Simulation summary

Within r2SCAN+U+rVV10, BiTiSiO5 in P-1 is found to have a mean atomic volume of 13.8 Å³/atom.